DFT results

r²SCAN predicts that PdCu4 in I4/m (+2.25% uniaxial strain along [001]) has a mean lateral strain ε_lat of -0.911 %.
r²SCAN predicts that tetragonal AgIn4Ta5 in P4/mmm has a cell length a of 2.919 Å, a lattice parameter c of 22.24 Å, a mass density of 12.89 g/cc, a mean nearest-neighbour (NN) spacing of 2.919 Å, a shortest Ag–neighbor distance in the first coordination shell of 2.919 Å and a d_max from Ag to its first coordination shell of 2.931 Å.
r²SCAN gives monoclinic Cd2Hg2S3Te in Pc a mass density of 6.328 g/cc, a mean nearest-neighbour (NN) spacing of 2.585 Å, a cell length a of 7.018 Å, a cell length b of 7.416 Å, a lattice parameter c of 11.07 Å and an angle β between the conventional lattice vectors a and c of 129.3 degrees.
HSE12 predicts that orthorhombic As2TaY2Zr in Immm has a theoretical band gap of 0.00 eV.
r2SCAN+rVV10 predicts that Tl3AgU2S6 in C2/m has a uranium 5f occupation number per atom of 2.9, a mean energy of the filled uranium 5f states measured from the Fermi level of -1.16 eV, a sulfur 3p occupation number per atom of 4.5 and a mean energy of the filled sulfur 3p states measured from the Fermi level of -3.34 eV.
r²SCAN gives orthorhombic NTa3 in C2221 an average volume per atom of 14.8 Å3/atom.
r2SCAN+rVV10 gives monoclinic Cl4CsK2Tl in P2/m an effective hole mass along a direction tilted 2° from the normal to the a–b plane of 1.8 m_0, an effective mass of holes in the b direction of 6.3 m_0 and a hole band mass in a direction inclined at 2° to [100] of 10 m_0.
r2SCAN+U predicts that cubic LaMn3O12Rh4 in Im-3 has an electric field gradient asymmetry η at the rhodium nucleus of 0.00, a principal EFG component Vzz at the O site of -11.0 ×10²¹ V/m², an electric field gradient asymmetry η at the oxygen nucleus of 0.61, a modulus of the oxygen nuclear quadrupole coupling e²Qq/h of 6.81 MHz and a position of the highest-frequency peak in the oxygen NQR spectrum of 1.92 MHz.
r2SCAN+rVV10 with HSE06 band edges gives B1 NaI(110) on top of orthorhombic Ca2Sn(100) a valence band offset Ev(film) − Ev(substrate) of -3.27 eV and a conduction band offset Ec(film) − Ec(substrate) of 0.82 eV.
r2SCAN+rVV10 predicts that monoclinic Bi3CsSnTi6 in C2/m has a max. atomic moment of 0.94 Bohr magnetons, a net magnetization of 0.00 T and an absolute spin polarisation at the Fermi level of 0.00 %.
r²SCAN gives orthorhombic ZnGeO3 (zinc metagermanate) in Amm2 a static relative permittivity of 6.5.
r²SCAN gives TiW in Fd-3m a free-carrier plasma frequency of 6.43 eV, an rms Fermi velocity ⟨v_F²⟩^(1/2) of 4.25 ×10⁵ m/s, a λ × ρ0 of 5.68 ×10⁻¹⁶ Ω m² and a spin polarization of the current of 19 %.
r²SCAN gives monoclinic BaBeO4Ti in Cm a splitting of the top two valence bands of 0.07 eV.
r²SCAN predicts that tetragonal barium peroxide in I4/mmm (-0.75% [001] uniaxial strain) has a lowest zone-center optical phonon frequency (negative if imaginary) of 166.8 cm^-1, an average ε∞ of 3.370, an orientationally averaged refractive index in the long-wavelength limit of 1.836 and a refractive index difference ne − no of 0.082. As measured, unstrained BaO2 (I4/mmm) has a refractive index of 1.775 (at 589 nm, middle principal value).
r2SCAN+rVV10 gives monoclinic Ba2SiS4 (barium thiosilicate) in P21/m (at T = 600 K) a median mean free path of heat-carrying phonons of 11 nm, a median group velocity of heat-carrying phonons of 2.0 km s⁻¹ and a median relaxation time of heat-carrying phonons of 4.6 ps.
MACE-MPA-0 (machine-learned potential) predicts that monoclinic Pb2S2Sb2Te3 in Cm has an average volume per atom of 33.8 Å3/atom.